First-principles data

| Formula | Space group | Method | Total magnetic moment per formula unit [μB] |
|---|---|---|---|
| double perovskite Ba2FeMoO6 | Fm-3m | SOGGA | 4.0 |
| Ir2Ag | P-3m1 | r²SCAN | 0.00 |
| AgHg2AsBr2 | I-42d | r2SCAN+rVV10 | 0.00 |
| LiRh2Ga | Fm-3m | r²SCAN | 0.00 |
| CsPd2AuS4 | Cmmm | r2SCAN+rVV10 | 0.00 |
| CuNiCoSnS4 | P4/nmm | r2SCAN+rVV10 | 0.00 |
| CoRe2O8·4H2O | P-1 | r2SCAN+U+rVV10 | 3.00 |
| CdSbO2Cl | P21/m | r²SCAN | 0.00 |
| HgV2O6 | Pbcn | r²SCAN | 0.00 |
| Ti2MoGa3 | Cmmm | r²SCAN | 0.00 |
| SrCuTeO6 | P-31m | BEEF-vdW | 0.49 |
| Sr2CuZn2P3 | P63/mmc | r²SCAN | 0.00 |